DFT results

compound, symmetry, functional, largest atomic magnetic moment [μ_B], magnetic polarization J [T], energy change from FM to the most stable non-FM ordering [meV per magnetic atom]
SrNiHf2O6, P21, r2SCAN+U, 1.69, 0.00, -1